{"compound": "C4H4O2", "space_group": "P-1", "method": "r2SCAN+rVV10", "mean Bader basin volume V_Bader of C [Å3]": 10.9, "mean Bader basin volume V_Bader of H [Å3]": 4.9, "mean Bader basin volume V_Bader of O [Å3]": 16.3}
{"compound": "Ba1 Cu1 La1 S2 Te1", "space_group": "Cmcm", "method": "r2SCAN+rVV10", "remark": "without LO-TO splitting", "highest Γ-point phonon frequency [1/cm]": 266}
{"compound": "HfSe2", "space_group": "R-3m", "system": "at 300 K", "method": "r2SCAN+rVV10", "heat-carrier mean free path (median) [nm]": 85, "median v_g of heat-carrying phonons [km s⁻¹]": 2.5, "median relaxation time τ of the heat carriers [ps]": 28}
{"compound": "Ho5 Mg24", "space_group": "I-43m", "method": "DFT-r2SCAN", "ħω_p [eV]": 2.72, "r.m.s. Fermi speed [×10⁵ m/s]": 3.28, "bulk resistivity × electron mean free path [×10⁻¹⁶ Ω m²]": 25.5}
{"compound": "Al1 In1 Nb6", "space_group": "Pm-3", "method": "DFT-r2SCAN", "remark": "metallic, and in good metals electrons carry most of the heat", "ratio of bulk to shear moduli (K/G)": 4.36, "v_l [km s⁻¹]": 5.15, "transverse elastic wave velocity v_t [km s⁻¹]": 2.16, "average sound velocity [km s⁻¹]": 2.44, "Debye temperature [K]": 277, "lower limit of lattice thermal conductivity [W/mK]": 0.77}
{"compound": "As2 O6 S1", "space_group": "P21212", "system": "point defect Al_As, under the most favorable growth conditions for the defect", "method": "r2SCAN+rVV10 with HSE06 band edges", "remark": "further charges may be stable", "formation energy with the Fermi level at midgap [eV]": 2.42}
{"compound": "Ga1 Ge1 Sr1", "space_group": "P-6m2", "method": "DFT-r2SCAN", "real part of the dielectric function at 633 nm": 6.5, "imaginary part of the dielectric function at 633 nm": 8.1}
{"compound": "Al2 O6 W1", "space_group": "P42/mnm", "method": "DFT-r2SCAN", "u_rms,∥c(Al, 298 K) [Å]": 0.052, "rms displacement of Al perpendicular to c at 298 K [Å]": 0.064, "u_rms,∥c(W, 298 K) [Å]": 0.044, "rms displacement of W perpendicular to c at 298 K [Å]": 0.051, "u_rms,∥c(O, 298 K) [Å]": 0.060, "rms displacement of O perpendicular to c at 298 K [Å]": 0.065}